Calculated properties

We ran r2SCAN on Sc2Ni3Ga9 (C2/c) and found that its plasma frequency is 2.19 eV, its rms Fermi velocity is 2.33 ×10⁵ m/s, its resistivity times mean free path is 26.3 ×10⁻¹⁶ Ω m², its lowest plasma frequency is 2.08 eV, its highest plasma frequency is 2.28 eV and its resistivity times mean free path along best axis is 23.6 ×10⁻¹⁶ Ω m². When the (31-1) surface plane of Ta18PdGe11 (C2) is calculated with r2SCAN, the surface energy is 1.9 J/m2. When MnCN2 (P-6m2) (on the lattice of FeCN2) is calculated with r2SCAN, the magnetic moment is 0.0 μB/atom. We ran r2SCAN with HSE06 band edges on an interstitial hydrogen atom (H_i) in calcium pyrovanadate (Ca2V2O7) (C2/m) and found that its transition level above valence band (+1/0) is 3.34 eV and its transition level below conduction band (+1/0) is 1.44 eV. When V2WRh5 (Pbam) is calculated with r2SCAN, the states at Fermi level with spin-orbit coupling is 0.66 per eV per atom and the cohesive energy with spin-orbit coupling is 5.71 eV/atom. When Sm(IO3)3·2H2O (P-1) is calculated with r2SCAN+rVV10, the elastic constant (C45) is -3.6 GPa, the elastic constant (C46) is -2.9 GPa and the elastic constant (C56) is 0.6 GPa. When an iron substitutional on gallium (FeGa) in GaAl3N4 (Pmn21) (under the most favorable growth conditions for the defect) is calculated with r2SCAN with HSE06 band edges, the formation energy with Fermi level in mid gap is 1.39 eV. We ran r2SCAN on Zr3Ni2In3 (P-62m) and found that its interband ε2 (3 eV) is 16 and its interband ε2 (5 eV) is 9.7. When C40 VSi2 (P6222) (+1% uniaxial strain along [0001]) is calculated with PBEsol, the density of states within about 0.2 eV of the Fermi level is 0.605 states/eV per atom, the energy relative to the unstrained cell is 1.752 meV/atom and the uniaxial stress, positive in tension is 4.293 GPa. We ran HSE06 on Cs2MgI2Br2 (I4/mmm) and found that its calculated least direct gap is 4.42 eV, its calculated band gap with spin-orbit coupling is 3.82 eV and its calculated least direct gap with spin-orbit coupling is 4.09 eV. When GeSi (P-6m2) (at 300 K) is calculated with r2SCAN, the frequency below which heat is carried in 100 nm grains (50%) is 108 cm-1 and the frequency below which heat is carried in 100 nm grains (90%) is 193 cm-1. When Sc4C2ON (I-4m2) is calculated with r2SCAN, the colour CIELAB (L*) is 63, the colour CIELAB (a*) is -2, the colour CIELAB (b*) is 4 and the colour CIELAB (C*) is 5. We ran HSE06 on a random substitutional alloy of CuInxSc1−xO2 (x = 0.233) (R-3m) and found that its calculated band gap with spin-orbit coupling is 3.22 eV, its least direct gap at the points calculated is 3.87 eV and its calculated gap bowing is 1.65 eV. We ran r2SCAN+U + spin-orbit coupling on MgNiO3 (R-3) and found that its undoped Seebeck coefficient (900 K) is 65 μV/K. When a platinum substitutional on rhodium (PtRh) in CrRh3 (Pm-3m) (x_Pt = 16.7%) is calculated with r2SCAN, the lattice constant a is 3.801 Å, the mean distance from the doped site to its 12 nearest neighbours is 2.688 Å and the change in volume per atom is 1.128 %. We ran r2SCAN+rVV10 on Rb2CeCl8 (C2/m) and found that its distance to the next valence band is 0.13 eV.